First-principles data

AlZr₂N MAX phase by r²SCAN → resistivity times mean free path along worst axis 16.6 ×10⁻¹⁶ Ω m²
amorphous In₂O₃-HfO₂-SiO₂-GeO₂ (molar ratio 33.3:36:22.7:8) by r²SCAN+rVV10 (remark: a learned potential made the glass) → density 6.70 g/cm³
VSe2 in R3m, on the lattice of TaSe2 by PBEsol+DMFT → largest lasting moment of a d shell in the paramagnet 0.721 μB, largest instantaneous moment of a d shell 1.958 μB, mass enhancement of the quasiparticles 1.727
barium platinum telluride (BaPtTe) in P6̄m2, No. 187 by r²SCAN+rVV10 → interband ε2 (3 eV) 11, interband ε2 (5 eV) 5.1
Sr2Pd4Zn3Ga in P-4m2 by r²SCAN → bulk modulus 83 GPa
lanthanum cobalt boride (LaCo₂B₂) in I4/mmm, No. 139 by r²SCAN → bulk modulus 144 GPa
Pd₂Al intermetallic in Cmc2₁, No. 36, fixed Au₂Al cell by r²SCAN (remark: without LO-TO splitting) → highest zone-center phonon 251 cm-1
P63mc PbI2(0001) [4H polytype] on P4/mmm K2PdCl4(100), fit 2 by r²SCAN+rVV10 → work of separation 0.134 J/m², shortest distance across 3.48 Å, interface dipole 0.516 eV
cerium nickel aluminum silicide (Ce₂Ni₄AlSi₃) in P4̄m2, No. 115 by r²SCAN → magnetic moment 0.00 μB/atom
lanthanum nickel silicide (La₂Ni₃Si) in Fmmm, No. 69 by r²SCAN → mean Bader charge (La) 1.45 e, mean Bader charge (Ni) -0.78 e, mean Bader charge (Si) -0.57 e
Au₆Ga₂Al intermetallic in C2/m, No. 12 by r²SCAN → mean Bader charge (Au) -0.54 e, mean Bader charge (Ga) 0.68 e, mean Bader charge (Al) 1.88 e
La6Ge2PSe3 in C2/m by r²SCAN+rVV10 → colour CIELAB (L*) 60, colour CIELAB (a*) 1, colour CIELAB (b*) -6, colour CIELAB (C*) 6
naumannite (silver selenide), electron carriers by HSE06 with spin–orbit coupling → Seebeck coefficient at 300 K (doping 1e+18 per cm³) -59 μV/K, Seebeck coefficient at 300 K (doping 1e+19 per cm³) -72 μV/K, Seebeck coefficient at 300 K (doping 1e+20 per cm³) -20 μV/K
strontium silver oxide (SrAgO₂) in P4/mmm, No. 123, ε_[001] = -0.8%, uniaxial by r²SCAN → lattice constant a 4.201 Å, lattice constant c 3.333 Å, density 6.422 g/cm³, mean distance to the nearest neighbour 2.246 Å, shortest distance from Sr to its first shell of neighbours 2.681 Å, longest distance from Sr to its first shell of neighbours 2.681 Å
LiCa2SiN3 in P21/c by r²SCAN → electron Frohlich coupling 2.88, electron polaron binding 185 meV, mean longitudinal polar phonon 62 meV
2D heterostructure WSSe/MoTe₂ by HSE06 with r²SCAN's spin-orbit shift → calculated lower sheet's gap 1.367 eV, calculated upper sheet's gap 1.904 eV
LaNi₅Al₇ intermetallic in Imm2, No. 44 by r²SCAN → colour CIELAB (L*) 76, colour CIELAB (a*) 2, colour CIELAB (b*) -2, colour CIELAB (C*) 3
Sc₆AsP₂Te₃ in C2/m, No. 12 by r²SCAN → elastic constant (C11) 153 GPa, elastic constant (C12) 40.4 GPa, elastic constant (C13) 51.5 GPa, elastic constant (C22) 153 GPa, elastic constant (C23) 51.5 GPa, elastic constant (C33) 142 GPa
Y₄Pd₃Pt intermetallic in Pm, No. 6 by r²SCAN → width of hyperbolic range 0.00 eV, mean interband ε2 from 800 to 2500 nm 34
ytterbium manganese silicide (YbMnSi) in Pnma, No. 62 by r²SCAN → log moment slope with log volume 0.50, hydrostatic bulk modulus 67.2 GPa
SnTi₄N₂O in P6̄m2, No. 187 by PBEsol+DMFT → largest lasting moment of a d shell in the paramagnet 0.132 μB, largest instantaneous moment of a d shell 1.557 μB, mass enhancement of the quasiparticles 1.214
AlB₂N₂P in I4̄m2, No. 119 by GGA-PBEsol → formation energy -0.68 eV/atom
TlN₂O₆ in P1, No. 1 by r²SCAN → shear modulus 6.0 GPa, Young's modulus 15.0 GPa, Poisson ratio 0.26, density 4.14 g/cm³, hydrostatic bulk modulus 9.9 GPa, universal anisotropy index 1.5
Zr₂Hf₂S₃Se₅ in P3m1, No. 156 by HSE06+D3(BJ) → calculated band gap 0.80 eV